Calculated properties

According to r2SCAN+rVV10, (PH$_{3}$S)(PH$_{3}$Se) (space group P$\bar{1}$) has a cell volume (20 atoms) of 300.4 Å³.

According to PET-OMat-S (machine-learned potential), CSi2 (space group P3m1) has a cell volume V (Z = 4) of 151.9 Å³.

At the r²SCAN level, SrCuAu (space group P$\bar{6}$m2) shows a conventional cell volume of 71.25 Å³ and a number of formula units Z of 1.

At the r2SCAN+rVV10 level, Li$_{4}$Zn$_{7}$Sn$_{3}$P$_{10}$ (space group C2) shows a unit cell volume of 905.8 Å³ and a number of atoms in the cell of 48.

According to r²SCAN, Zr$_{5}$VC$_{6}$ (space group P$\bar{3}$m1) has a unit cell volume (Z = 1) of 148.2 Å³ and a volume per atom of 12.35 Å³.

At the PBEsol level, Au5In2 (space group Cccm) shows a cell volume V (Z = 4) of 523.4 Å³ and a volume per atom of 18.69 Å³.

At the r²SCAN level, BaSrZn$_{2}$SiGa (space group P3m1) shows a conventional cell volume (6 atoms) of 157.4 Å³.

According to BEEF-vdW, InAsS (space group P2$_{1}$/m) has a unit cell volume (6 atoms) of 146.7 Å³.

At the r²SCAN level, InAlP$_{2}$ (space group Cm) shows a unit cell volume of 367.8 Å³, a number of formula units Z of 4 and a volume per atom of 22.99 Å³.

At the OFR2 level, ε1-Cu$_{3}$Ge (space group Pmmn) shows a unit cell volume (8 atoms) of 97.52 Å³.

At the r²SCAN level, Cu$_{3}$In$_{2}$ (space group Fddd) shows a conventional cell volume (Z = 8) of 659.1 Å³.

At the HSE06 level, Zn$_{2}$Co$_{2}$N (space group P4/mmm) shows a unit-cell volume of 57.85 Å³ and a number of atoms in the cell of 5.